compound, space group, functional, result
Ti6CuNi, P4/mmm, DFT (PBEsol), conventional cell volume (Z = 1) 119.8 Å³
cubic GaCoMnV, "P-43m, no. 215", DFT (r2SCAN), conventional cell volume (16 atoms) 196.6 Å³
monoclinic MnCaO2Cl, "C2/m, no. 12", r2SCAN+U, conventional cell volume 324.4 Å³; number of formula units Z 4
orthorhombic TiIn16Pb7O40, "Fmm2, no. 42", DFT (r2SCAN), conventional cell volume (256 atoms) 3779 Å³
ferrite (Fe), -, EAM (force field), conventional cell volume 23.55 Å³; number of atoms in the cell 2
rhombohedral Mo6In2Se7, "R3, no. 146", DFT (r2SCAN), "conventional cell volume (hexagonal axes, 45 atoms) 958.0 Å³"
tetragonal CdPbSe2, "P4/mmm, no. 123", DFT (r2SCAN), conventional cell volume (8 atoms) 194.3 Å³
cubic K3RbBr4, "Pm-3m, no. 221", DFT (PBEsol), conventional cell volume 292.8 Å³; number of formula units Z 1
ZrGa, I41/amd, DFT (r2SCAN), conventional cell volume 307.2 Å³; number of formula units Z 8
monoclinic AlAgMgSe3, "Cc, no. 9", SevenNet-l3i5+D3(BJ) (machine-learned potential), conventional cell volume (Z = 4) 596.5 Å³
matlockite-type PbBrF, -, DFT (PBE), conventional cell volume 147.4 Å³; number of atoms in the cell 6
rhombohedral Ge2BiSbS5, "R3m, no. 160", rev-vdW-DF2, conventional cell volume (hexagonal axes) 633.3 Å³; number of formula units Z 3
tetragonal Rh3TiSc2, "P4/mmm, no. 123", MACE-MPA-0 (machine-learned potential), conventional cell volume 97.24 Å³; number of formula units Z 1; volume per atom 16.21 Å³
monoclinic Ru2SeS3, "P21, no. 4", DFT (r2SCAN), conventional cell volume 187.3 Å³; number of formula units Z 2; volume per atom 15.61 Å³
orthorhombic SnZnCu2S4, "Ama2, no. 40", DFT (PBEsol), conventional cell volume (32 atoms) 622.5 Å³
ScSb3Se4Te2, R3m, PBE+D3(BJ), conventional cell volume (hexagonal axes) 816.7 Å³; number of formula units Z 3
tetragonal AlRh4Tm, "I4/mmm, no. 139", DFT (r2SCAN), conventional cell volume 359.5 Å³; number of formula units Z 4
monoclinic Bi3Ba4TlO12, "C2/m, no. 12", DFT (r2SCAN), conventional cell volume 648.0 Å³; number of atoms in the cell 40
cubic Ir3CoZr4Sb4, "P-43m, no. 215", DFT (PBEsol), conventional cell volume 242.0 Å³; number of formula units Z 1; volume per atom 20.16 Å³
NaCl-type PdC, -, DFT (PBE), conventional cell volume 86.98 Å³; number of formula units Z 4
tetragonal Be4CsSb3, "P4/mmm, no. 123", WC, conventional cell volume (8 atoms) 180.6 Å³; volume per atom 22.57 Å³
Gd2GaAsS2, P-3m1, DFT (PBE), conventional cell volume (Z = 1) 150.7 Å³
tetragonal Cu2Bi2CaO4Te2, "I4/mmm, no. 139", r2SCAN+rVV10, conventional cell volume (Z = 2) 414.3 Å³
Mo8Pd, I4/mmm, DFT (PBEsol), conventional cell volume (18 atoms) 276.1 Å³